## rhombohedral TiCaF6 (No. 148)
HSE06 results
calculated band-gap energy: 7.12 eV

## rhombohedral MoTlLiO4 (No. 146)
HSE06 results
calculated band-gap energy: 4.96 eV